When Pb$_2$ZrTiO$_6$ in Fm$\bar{3}$m is calculated with SevenNet-l3i5 (machine-learned potential), the unit cell volume is 545.4 Å³, the number of atoms in the cell is 40 and the volume per atom is 13.64 Å³.

When Ag2GeS2Te in Cmc21 is calculated with r2SCAN, the unit cell volume (24 atoms) is 605.9 Å³.

When ZnRhF$_6$ in R$\bar{3}$ is calculated with PBEsol, the unit cell volume (hexagonal axes, Z = 3) is 295.6 Å³.

When Cs$_3$As$_2$Cl$_9$ in P$\bar{3}$m1 is calculated with MACE-MPA-0+D3(BJ) (machine-learned potential), the unit cell volume (14 atoms) is 431.4 Å³ and the volume per atom is 30.81 Å³.